## monoclinic NdS₄SmTl₂ (P2/m)
r2SCAN+rVV10 results
remark: 4f levels left out
E_hull: 1 meV/atom
density ρ: 6.34 g/cc
ΔE_f with SOC: -1.658 eV/atom

## monoclinic C₁₂H₁₁IN₂S (Cc)
r2SCAN+rVV10 results
3p-projected electron count per S site in the occupied bands: 3.7
normalized first moment of the occupied S 3p projected density of states about the VBM: -4.59 eV
5p-projected electron count per I site in the occupied bands: 5.8
normalized first moment of the occupied I 5p projected density of states about the VBM: -0.23 eV